First-principles data

crystal  symmetry  theory  remark  result
SnMn2V  Fm-3m, #225  DFT-r2SCAN  doubtful  unit cell volume (16 atoms) 256.1 Å³
GeAs2Te4  R3m, #160  rev-vdW-DF2  -  unit cell volume (hexagonal axes) 584.2 Å³; number of formula units Z 3
hcp Al  P63/mmc  EAM (force field)  -  unit cell volume (2 atoms) 34.11 Å³
CdZr  P4/mmm, #123  DFT-PBEsol  -  unit cell volume (Z = 1) 41.16 Å³